Calculated properties

| compound | space group | theory | mean nearest-neighbour (NN) distance of calcium for a coordination number of 6 [Å] |
|---|---|---|---|
| Ca$_{2}$ScAgTe$_{4}$ | P2/m | HSE06 | 3.170 |